Computed values

At the r2SCAN meta-GGA level, LaMgCu2Al (space group I-4m2) shows a mean Bader charge (La) of 1.46 e, a mean Bader charge (Mg) of 1.44 e, a mean Bader charge (Cu) of -1.56 e and a mean Bader charge (Al) of 0.23 e.
According to r2SCAN+U, CuPtO₂ (space group Pmmm, orthorhombic) has a quadrupole coupling size (O) of 3.31 MHz and a highest NQR line (O) of 0.949 MHz.
At the r2SCAN meta-GGA level, LiYbAg₂Sb₂ (space group P3̄m1, trigonal) (+1.5% biaxial strain in the (0001) plane) (remark: doubtful) shows an energy relative to the unstrained cell of 3.375 meV/atom.
According to r2SCAN meta-GGA, Ta₅Ga₂Sb (space group Fmmm, orthorhombic) has a states at Fermi level with spin-orbit coupling of 0.45 per eV per atom.
According to r2SCAN shifted to the HSE06 gap, Ta4Ir5Sb5 (space group I-4) has a computed onset above band gap of 0.61 eV, an onset of direct absorption at 10 per μm of 2.39 eV, a direct absorption at 589 nm of 0.38 per μm and an efficiency of an ideal solar cell 0.5 μm thick by direct absorption of 13.3 %.
At the r2SCAN meta-GGA level, TiV₂Si₆ (space group C222, orthorhombic) (on the lattice of TiNb2Si6) shows an electron-phonon coupling constant λ of 0.273 and an electrons' mean free path at 300 K of 9.347 nm.
At the HSE06 hybrid DFT level, FeCoPd₂P₂ (space group P4̄m2, tetragonal) shows a computed band gap of 0.00 eV.
According to r2SCAN meta-GGA, GaAl₇N₈ (space group Cm, monoclinic) has an electron effective mass of 0.31 m_e.
According to r2SCAN meta-GGA, Ba₃Lu₄O₉ (space group R3, rhombohedral) has an electrons per atom (filled shells, O 2p) of 5.1 and a band centre from the valence band top (filled shells, O 2p) of -1.73 eV.
At the r2SCAN + spin-orbit coupling level, BaSrOSe (space group Pca2₁, orthorhombic) shows a valence spin splitting of 0.00 meV and a conduction spin splitting of 0.00 meV.
According to r2SCAN+rVV10, RbGeAt₃ (space group P2₁/m, monoclinic) has an energy above hull of 33 meV/atom, a density of 6.03 g/cm³ and a formation energy with spin-orbit coupling of -0.589 eV/atom.
At the r2SCAN+U level, Li2MnF6 (space group P-3m1) shows an energy above hull of 32 meV/atom and a density of 3.36 g/cm³.
At the r2SCAN meta-GGA level, a neutral arsenic vacancy in Cr3Si-type V₃As (As-rich) (remark: ends as V on As's site beside a vacancy of V) shows a unrelaxed formation energy of 5.93 eV and a change of net moment of 0.0 μB.
At the HSE06 hybrid DFT level, CuAuSe₂S₂ (space group P2₁/m, monoclinic) shows a computed least direct gap of 1.45 eV, a computed band gap with spin-orbit coupling of 0.92 eV and a computed least direct gap with spin-orbit coupling of 1.49 eV.
According to r2SCAN+rVV10, K2NbBr2Cl4 (space group C2/m) has an effective density of valence states at 300 K of 3.1e+19 per cm³, a distance to the next valence band of its spin of 2.48 eV and a distance to the valence top of the other spin of 2.28 eV.
At the r2SCAN meta-GGA level, beta-Al₂TiO₅ (space group Cmcm, orthorhombic) (remark: without LO-TO splitting) shows a highest zone-center phonon of 896 cm-1.